1. ordered GeS0.5Se0.5 (No. 31): rev-vdW-DF2 unit cell volume (8 atoms) 178.1 Å³
2. B10 Mg7 Si2 (No. 187): DFT (r2SCAN) unit cell volume (Z = 1) 213.6 Å³